DFT results

MgY2 in P4/mmm | r²SCAN | conventional cell volume 178.5 Å³ | number of atoms in the cell 6
GaAl2P2As in P3m1 | HSE | conventional cell volume (12 atoms) 254.6 Å³
In2AlGa3As4Sb2 in Cm | r²SCAN | conventional cell volume 643.4 Å³ | number of atoms in the cell 24
Y4MnS7 in Cm | r²SCAN | conventional cell volume (Z = 2) 529.0 Å³
HgInAlTe4 in I-4 | optB88-vdW | conventional cell volume 483.4 Å³ | number of formula units Z 2 | volume per atom 34.53 Å³
Ba5Nd3F19 in R3m | r²SCAN | conventional cell volume (hexagonal axes, 81 atoms) 1302 Å³
Nb2Se3 in P2_1/m | HSE | conventional cell volume 201.4 Å³ | number of formula units Z 2
KInBr4 in Pnna | r²SCAN+rVV10 | conventional cell volume (24 atoms) 828.2 Å³
Sc7C2O6 in Fm-3m | r²SCAN | conventional cell volume (Z = 4) 722.4 Å³
Sn8Ge3Pb5 in Pm | r²SCAN | conventional cell volume 557.7 Å³ | number of atoms in the cell 16 | volume per atom 34.86 Å³
In2Ga2NAs3 in Pm | LDA | conventional cell volume 170.9 Å³ | number of atoms in the cell 8
Sn in P6/mmm | r²SCAN | conventional cell volume (1 atom) 27.47 Å³
diamond (C) | MACE-MPA-0+D3(BJ) (machine-learned potential) | conventional cell volume 45.14 Å³ | number of atoms in the cell 8
Zn2SnSe4 in I-4 | GGA-PBEsol | conventional cell volume 347.1 Å³ | number of atoms in the cell 14
Fe3Co4Sn2 in P-3m1 | HSE | conventional cell volume 122.7 Å³ | number of atoms in the cell 9 | volume per atom 13.64 Å³
MgGaAlO4 in Imma | r²SCAN | conventional cell volume (28 atoms) 269.9 Å³
Sr8BaLaZn2 in I4/mmm | WC | conventional cell volume 950.7 Å³ | number of atoms in the cell 24
Ca2CrSbO6 in P2_1/m | r²SCAN+U | conventional cell volume (20 atoms) 230.4 Å³
Sn5Ge2Si3 in R3m | GGA-PBEsol | conventional cell volume (hexagonal axes) 827.7 Å³ | number of formula units Z 3
W7Mo24Pt in Fm-3m | GGA-PBEsol | conventional cell volume 1971 Å³ | number of atoms in the cell 128 | volume per atom 15.40 Å³
Sc2InS4 in C2/m | r²SCAN | conventional cell volume (28 atoms) 634.8 Å³
CaScSe2 in P4/mmm | GGA-PBEsol | conventional cell volume (4 atoms) 88.08 Å³
Li4PdHg2Cd in I4/mmm | r²SCAN | conventional cell volume (16 atoms) 260.8 Å³
sarcopside-type Fe3(PO4)2 | r²SCAN+U | conventional cell volume (Z = 2) 303.7 Å³ | volume per atom 11.68 Å³
Fr2S2O7 in P-1 | r²SCAN | conventional cell volume (22 atoms) 449.7 Å³
CoIr6B3 in P21/m | r²SCAN | conventional cell volume 240.4 Å³ | number of formula units Z 2
Hf2Pt2ZnHg in P-1 | r²SCAN | conventional cell volume 107.4 Å³ | number of atoms in the cell 6
BiScInN3 in I4mm | r²SCAN (remark: doubtful) | conventional cell volume 168.8 Å³ | number of atoms in the cell 12
pyrite-type PdN2 | GGA-PBEsol | conventional cell volume 114.0 Å³ | number of atoms in the cell 12
In2B4As3Sb3 in P3m1 | r²SCAN | conventional cell volume (12 atoms) 246.5 Å³
TiVF6 in P2_1/c | r²SCAN+U | conventional cell volume 216.5 Å³ | number of formula units Z 2
Rb2MnFeCl6 in Immm | r²SCAN+U+rVV10 | conventional cell volume 495.0 Å³ | number of atoms in the cell 20